Computed values

Q: What does r2SCAN+rVV10 give for K$_{8}$As$_{2}$Te (space group R$\bar{3}$m)?
A: The calculated band gap E$_{g}$ is 0.67 eV.

Q: What does r²SCAN give for HfPdGa2 (space group Pnma)?
A: The 5d-projected local density of states at the Fermi level per eV per hafnium atom is 0.37, the 4d-projected local density of states at the Fermi level per eV per palladium atom is 0.056, the 4s-projected local density of states at the Fermi level per eV per gallium atom is 0.011 and the 4p-projected local density of states at the Fermi level per eV per gallium atom is 0.059.

Task: estimate the PET-OMAD-S (machine-learned potential) result for BaSrAu$_{4}$Ag$_{2}$Zn$_{4}$ (space group C2/m).
Answer: lowest ω$_{opt}$(Γ) (< 0 if imaginary) 42.29 cm-1

Task: estimate the r2SCAN+U result for Bi$_{12}$FeO$_{20}$ (space group I222).
Answer: electron effective mass m$_{e}$* along the b direction 20 m_0, m$_{e}$*[001] 29 m_0 and electron m* (∥ a) 37 m_0